MnBe₄Se₅ (space group I4̄, #82)
functional: DFT (r2SCAN)
energy above hull: 36 meV/atom
cohesive energy: 4.01 eV/atom
density: 4.33 g/cm³